Computed values

With r2SCAN, we obtain for monoclinic thallium gallium diselenide a unit cell volume (Z = 16) of 1832 Å³.
With r2SCAN, we obtain for cubic HoPt2 [Fd-3m, No. 227] a unit cell volume of 441.4 Å³, a number of atoms in the cell of 24 and a volume per atom of 18.39 Å³.